Within G0W0 from r²SCAN, orthorhombic GaZn3Y4 (space group Pmm2, #25) (start: r²SCAN) is found to have a lifetime of electrons at 2 eV by G0W0 of 3.03 fs, an inelastic mean free path of electrons at 2 eV by G0W0 of 1.3 nm, a lifetime of holes at 2 eV by G0W0 of 1.7 fs, an inelastic mean free path of holes at 2 eV by G0W0 of 0.9 nm and an inelastic mean free path of electrons at 5 eV by G0W0 of 0.4 nm. Within r²SCAN+rVV10, rhombohedral TiSb3S8 (space group R-3m, #166) is found to have a rms displacement along one axis at 0 K (Ti) of 0.050 Å, a rms displacement along one axis at 0 K (Sb) of 0.040 Å and a rms displacement along one axis at 0 K (S) of 0.055 Å. monoclinic ZrSc2Li2S6 (space group C2/m, #12) was studied in r²SCAN shifted to the HSE06 gap, where its refractive index at long wavelengths equals 2.55, its electronic permittivity equals 6.48, its refractive index at 589 nm equals 2.77, its birefringence at long wavelengths equals 0.235, its birefringence at 589 nm equals 0.332 and its onset of direct absorption at 1 per μm equals 3.10 eV. Within r²SCAN, rhombohedral AuPt2Ni (space group R-3m, #166) is found to have a states at the Fermi level per eV per atom of its element (Ni 3d) of 0.48, a states at the Fermi level per eV per atom of its element (Pt 5d) of 0.57 and a states at the Fermi level per eV per atom of its element (Au 5d) of 0.10. triple perovskite barium cobalt niobate (temperature: 600 K) was studied in r²SCAN+U, where its lattice thermal conductivity (a) equals 2.8 W/(m K), its lattice thermal conductivity (b) equals 2.8 W/(m K) and its lattice thermal conductivity (c) equals 2.4 W/(m K). A tellurium-on-cadmium antisite defect in monoclinic CdMgTe2 (space group Cm, #8) (crystallographic site 2a located at 0.75, 0, 0.25) was studied in r²SCAN+rVV10 with HSE06 band edges, where its transition level above valence band (-1/-2) equals 1.64 eV and its transition level below conduction band (-1/-2) equals 0.75 eV. An oxygen-on-silicon antisite defect in orthorhombic Ca3SiO (space group Pnma, #62) was studied in r²SCAN with HSE06 band edges (remark: further charges may be stable), where its zero phonon line (hole capture at charge 0) equals 0.39 eV, its relaxation energy (hole capture at charge 0) equals 0.31 eV, its mean phonon energy (hole capture at charge 0) equals 37 meV, its lower bound on the Huang Rhys factor (hole capture at charge 0) equals 8.3 and its classical barrier to nonradiative capture (hole capture at charge 0) equals 0.01 eV. Within r²SCAN+rVV10, the (110) face of monoclinic BiMg2KSe (space group P21/c, #14) is found to have a surface energy of 0.52 J/m2. tetragonal AuPtMg2 (space group P4/mmm, #123) was studied in r²SCAN, where its states at the Fermi level per eV per atom of its element (Pt 5d) equals 0.28 and its states at the Fermi level per eV per atom of its element (Au 5d) equals 0.051. monoclinic Sn5Al2La5 (space group C2/m, #12) was studied in r²SCAN, where its mean Bader charge (La) equals 1.35 e, its mean Bader charge (Al) equals 0.42 e and its mean Bader charge (Sn) equals -1.52 e. alpha-diplatinum silicide was studied in r²SCAN, where its thermal expansion at 300 K (a) equals 5.9 ppm/K, its thermal expansion at 300 K (b) equals 5.9 ppm/K and its thermal expansion at 300 K (c) equals 12.7 ppm/K. Sr2USe4 (space group Pbam) was studied in r²SCAN+rVV10, where its electrons per atom (filled shells, U 6d) equals 2.3, its electrons per atom (filled shells, U 5f) equals 2.9, its band centre from the valence band top (filled shells, U 5f) equals -0.83 eV, its electrons per atom (filled shells, Se 4p) equals 4.9 and its band centre from the valence band top (filled shells, Se 4p) equals -2.53 eV. Within PBEsol+DMFT at 600 K with U = 4 eV and a fixed double counting, paramagnetic, tetragonal Pd5NiTe (space group P4/mmm, #123) (u: 4.0, double counting: fixed, bands: pbesol, kelvin: 600) is found to have a paramagnet's gap by DMFT of 0.0 eV, a mass enhancement by DMFT of 1.73, an electronic heat capacity coefficient γ by DMFT, per formula unit of 22.7 mJ/(mol K²), a paramagnet's largest lasting local moment along one axis by DMFT of 0.72 μB and a largest instantaneous local moment along one axis by DMFT of 1.14 μB. Within r²SCAN, Zr4AuSnC2 (space group P-6m2) is found to have a net magnetic moment of 0.07 μB/atom. Within r²SCAN+U shifted to the HSE06 gap, monoclinic UKRb2O4 (space group C2/m, #12) is found to have a refractive index at long wavelengths of 1.80, an electronic permittivity of 3.23, a refractive index at 589 nm of 1.83, a birefringence at long wavelengths of 0.126, a birefringence at 589 nm of 0.134 and a Abbe number of 39. hexagonal WCaB4 (space group P6/mmm, #191) was studied in r²SCAN, where its field gradient Vzz (B) equals 0.34 ×10²¹ V/m², its field gradient's asymmetry (B) equals 0.00, its quadrupole coupling size (B) equals 0.332 MHz and its highest NQR line (B) equals 0.166 MHz. InAl4P4Sb (space group R3m) was studied in r²SCAN, where its lowest optical phonon at the zone centre (negative if imaginary) equals 46.63 cm⁻¹, its mean lattice thermal conductivity at 300 K equals 33.54 W/(m K), its lattice thermal conductivity across the c axis at 300 K equals 41.76 W/(m K) and its mean lattice thermal conductivity at 300 K with a single isotope of each element equals 33.89 W/(m K). Within HSE, monoclinic Al2CaSiO6 (space group Cc, #9) is found to have a theoretical band gap of 6.64 eV. Within r²SCAN, tetragonal PtCoSr2N (space group P4/mmm, #123) is found to have an absorption of a small sphere in water (400 to 700 nm) of 17 μm²/μm³ and an absorption of a small sphere in water (700 to 1350 nm) of 5.2 μm²/μm³. tetragonal SnCoLa2Ca (space group P4/mmm, #123) was studied in r²SCAN, where its theoretical band gap with spin-orbit coupling equals 0.00 eV. Within r²SCAN with the coupling to phonons, rhombohedral TaZr3C2N2 (space group R-3m, #166) is found to have a Sommerfeld coefficient γ in r2SCAN of 9.35 mJ/(mol K²). Within r²SCAN+rVV10, monoclinic MgBa2Br6 (space group P21/c, #14) is found to have a quadrupole coupling size (Mg) of 3.19 MHz and a highest NQR line (Mg) of 0.855 MHz. Within r²SCAN, hexagonal Zn5Mg (space group P6/mmm, #191) is found to have a width of hyperbolic range of 0.00 eV and a mean interband ε2 from 800 to 2500 nm of 52. orthorhombic PtLa3 (space group Pnma, #62) was studied in r²SCAN (remark: metallic, and in good metals electrons carry most of the heat), where its bulk over shear modulus equals 2.69, its longitudinal sound speed equals 2.72 km/s, its transverse sound speed equals 1.36 km/s, its mean sound speed equals 1.52 km/s, its Debye temperature equals 142 K and its minimum lattice thermal conductivity equals 0.30 W/(m K).